Task: estimate the PBEsol+D3(BJ) result for potassium fluoride (KF) in Fm-3m (-1% biaxial strain in the (001) plane).
Answer: E$_{strained}$ − E$_{unstrained}$ 1.164 meV per atom and average in-plane stress (tensile positive) -1.059 GPa

Task: estimate the PET-OMat-S+D3(BJ) (machine-learned potential) result for wurtzite magnesium selenide (+2% biaxial strain in the (0001) plane).
Answer: E$_{strained}$ − E$_{unstrained}$ 4.712 meV per atom and average in-plane stress (tensile positive) 1.444 GPa

Q: What does PET-MAD-S 1.6 (machine-learned potential) give for GaTa$_{2}$Sc$_{2}$As in F222 (+0.8% biaxial strain in the (010) plane)?
A: The E$_{strained}$ − E$_{unstrained}$ is 1.541 meV per atom and the average in-plane stress (tensile positive) is 1.713 GPa.

Task: estimate the EAM (force field) result for niobium (Nb) in Im-3m (-1.5% biaxial strain in the (001) plane).
Answer: E$_{strained}$ − E$_{unstrained}$ 6.215 meV per atom and average in-plane stress (tensile positive) -3.800 GPa